Simulation summary

Calculations on KV(SO4)2 (R-3) (at 300 K) with r2SCAN+U yield a κL along a of 3.1 W/m·K, a b-axis lattice thermal conductivity of 3.1 W/m·K and a lattice thermal conductivity along the c axis of 0.93 W/m·K.